crystal & space group & case & functional & result & measured \\
\hline
tetragonal RhPd & I4$_{1}$/amd, no. 141 & +1% uniaxial deformation along [001] & PBEsol+DMFT & Sommerfeld coefficient 10.650 mJ/(mol K²) & - \\
CuAu2In & P4/mmm & - & DFT-r2SCAN & frequency of the lowest Γ-point optical mode (negative values denote imaginary frequencies) 47.60 1/cm; average linear thermal expansion coefficient at 300 K 25.90 ppm/K; average Grüneisen parameter at 300 K 4.091; Cp (300 K) 108.16 J/(mol K); third-law entropy at 298.15 K 200.88 J/(mol K) & - \\
ZrRhCo4 & F-43m & - & PBEsol+DMFT & Sommerfeld coefficient 80.22 mJ/(mol K²) & - \\
hexagonal WNi$_{2}$ & P6/mmm, no. 191 & - & DFT-PBEsol & frequency of the lowest Γ-point optical mode (negative values denote imaginary frequencies) 101.3 1/cm; average linear thermal expansion coefficient at 300 K 7.774 ppm/K; CTE perpendicular to c at 300 K 8.153 ppm/K; linear expansion coefficient α$_{∥c}$ at 300 K 7.018 ppm/K; average Grüneisen parameter at 300 K 2.005; Cp (300 K) 71.46 J/(mol K) & - \\
HfRh5Zn2 & I4/mmm & - & DFT-r2SCAN & ΔE$_{hull}$ 18 meV per atom; E$_{coh}$ 5.15 eV per atom; N(E$_{F}$) 0.45 per eV per atom; bare Sommerfeld coefficient 8.56 mJ/(mol K²); theoretical density 12.04 g/cm^3; ΔH$_{f}$ (incl. SOC) -0.589 eV per atom & - \\
monoclinic GdB$_{12}$H$_{12}$ & Cc, no. 9 & - & DFT-r2SCAN & ΔE$_{hull}$ 0.0 meV per atom; E$_{coh}$ 4.54 eV per atom; N(E$_{F}$) 0.30 per eV per atom; bare Sommerfeld coefficient 17.5 mJ/(mol K²); theoretical density 2.17 g/cm^3 & - \\
triclinic Rb$_{6}$TcF$_{12}$ & P-1, no. 2 & - & DFT-r2SCAN & ΔE$_{hull}$ 102 meV per atom; E$_{coh}$ 3.68 eV per atom; N(E$_{F}$) 0.79 per eV per atom; bare Sommerfeld coefficient 35.3 mJ/(mol K²); theoretical density 3.01 g/cm^3 & - \\
tetragonal YScIn$_{6}$ & P4/mmm, no. 123 & - & DFT-r2SCAN & ΔE$_{hull}$ 2 meV per atom; E$_{coh}$ 3.28 eV per atom; N(E$_{F}$) 0.49 per eV per atom; bare Sommerfeld coefficient 9.12 mJ/(mol K²); theoretical density 7.22 g/cm^3 & - \\
cubic MgScIrCu & F-43m, no. 216 & - & DFT-PBEsol & frequency of the lowest Γ-point optical mode (negative values denote imaginary frequencies) 113.7 1/cm; average linear thermal expansion coefficient at 300 K 12.41 ppm/K; average Grüneisen parameter at 300 K 1.867; Cp (300 K) 96.36 J/(mol K); third-law entropy at 298.15 K 135.80 J/(mol K) & - \\
tetragonal La$_{9}$Sb$_{5}$O$_{5}$ & P4/n, no. 85 & - & r2SCAN+rVV10 & ΔE$_{hull}$ 0.0 meV per atom; E$_{coh}$ 5.98 eV per atom; N(E$_{F}$) 0.34 per eV per atom; bare Sommerfeld coefficient 15.0 mJ/(mol K²); theoretical density 6.34 g/cm^3; ΔH$_{f}$ (incl. SOC) -2.496 eV per atom & - \\
Tl5U2Br12 & C2/m & - & r2SCAN+U & ΔE$_{hull}$ 98 meV per atom; N(E$_{F}$) 0.37 per eV per atom; bare Sommerfeld coefficient 16.7 mJ/(mol K²); theoretical density 5.28 g/cm^3; DOS(E$_{F}$) (with SOC) 0.43 per eV per atom & - \\
monoclinic MgCo$_{3}$MnO$_{8}$ & C2, no. 5 & - & r2SCAN+U & isochoric molar heat capacity at 50 K 14 J/(mol K); isochoric molar heat capacity at 100 K 53 J/(mol K); isochoric molar heat capacity at 200 K 153 J/(mol K); isochoric molar heat capacity at 298 K 221 J/(mol K); isochoric molar heat capacity at 600 K 292 J/(mol K); isochoric molar heat capacity at 1000 K 312 J/(mol K) & - \\
monoclinic Ca$_{2}$Fe$_{2}$N$_{3}$ & C2/m, no. 12 & - & r2SCAN, quasi-harmonic to first order, at constant pressure, with the electrons' part, if any & heat capacity at constant pressure at 300 K (r2SCAN) 143.5 J/(mol K) & - \\
hexagonal IrPtZn$_{4}$Si$_{2}$ & P-6m2, no. 187 & - & DFT-r2SCAN & ΔE$_{hull}$ 34 meV per atom; E$_{coh}$ 3.92 eV per atom; N(E$_{F}$) 0.14 per eV per atom; bare Sommerfeld coefficient 2.64 mJ/(mol K²); theoretical density 9.87 g/cm^3; ΔH$_{f}$ (incl. SOC) -0.412 eV per atom & - \\
cubic Zr$_{6}$Rh$_{7}$Ga$_{16}$ & Fm-3m, no. 225 & - & DFT-r2SCAN & ΔE$_{hull}$ 40 meV per atom; E$_{coh}$ 4.77 eV per atom; N(E$_{F}$) 0.56 per eV per atom; bare Sommerfeld coefficient 38.3 mJ/(mol K²); theoretical density 8.50 g/cm^3 & - \\
tetragonal TaVSi$_{2}$As$_{2}$ & P4mm, no. 99 & - & PBEsol+DMFT & Sommerfeld coefficient 5.724 mJ/(mol K²) & - \\
trigonal MoO$_{3}$ & P31c, no. 159 & - & a learned potential, harmonic, on a structure that the potential relaxed and DFT didn't & first phononic band gap edge ratio from a machine-learned interatomic potential (upper/lower, 1 when there is no gap) 1.63; zero-point energy from a machine-learned potential 77.8 meV per atom; harmonic lattice entropy at 298 K from ML force field phonons 70.4 J/(mol K) & MoO3 (orthorhombic, Pnma): standard entropy 77.7 J/(mol K) (298 K) \\
tetragonal Sc$_{4}$ZrIr$_{5}$ & P4/mmm, no. 123 & - & DFT-r2SCAN & ΔE$_{hull}$ 22 meV per atom; E$_{coh}$ 6.81 eV per atom; N(E$_{F}$) 0.34 per eV per atom; bare Sommerfeld coefficient 8.1 mJ/(mol K²); theoretical density 12.14 g/cm^3; ΔH$_{f}$ (incl. SOC) -1.051 eV per atom & - \\
hexagonal MoAs & P-6m2, no. 187 & -2% uniaxial deformation along [0001] & PBEsol+DMFT & Sommerfeld coefficient 2.584 mJ/(mol K²) & - \\
monoclinic Ba$_{2}$Y$_{2}$S$_{5}$ & P2$_{1}$/m, no. 11 & - & PET-MAD, harmonic, at constant volume, on a structure that the potential relaxed and DFT didn't & harmonic heat capacity at 298 K by a learned potential 210.6 J/(mol K) & - \\
tetragonal FeCo$_{4}$Ga$_{3}$ & P4/mmm, no. 123 & - & DFT-r2SCAN & ΔE$_{hull}$ 18 meV per atom; E$_{coh}$ 4.21 eV per atom; N(E$_{F}$) 0.25 per eV per atom; bare Sommerfeld coefficient 4.64 mJ/(mol K²); theoretical density 8.93 g/cm^3 & - \\
tetragonal Ti$_{2}$WAl & P4/mmm, no. 123 & - & PBEsol+DMFT & Sommerfeld coefficient 6.024 mJ/(mol K²) & - \\
NbZnGa & Amm2 & - & DFT-r2SCAN & ΔE$_{hull}$ 15 meV per atom; E$_{coh}$ 3.92 eV per atom; N(E$_{F}$) 0.23 per eV per atom; bare Sommerfeld coefficient 1.62 mJ/(mol K²); theoretical density 8.41 g/cm^3 & - \\
orthorhombic Mn$_{3}$Fe$_{4}$Co$_{2}$Ni & Pmmm, no. 47 & - & PBEsol+DMFT & Sommerfeld coefficient 79.88 mJ/(mol K²) & - \\